Computed values

According to r2SCAN, tetragonal Ti$_2$Fe (I4/mmm) (+1.5% (110) biaxial strain) has a strain perpendicular to the (110) plane of -1.472 %.
At the r2SCAN level, tetragonal Zr$_2$ScFe$_2$Cu (I4mm) (+3.6% (110) biaxial strain) shows a strain perpendicular to the (110) plane of -2.154 %.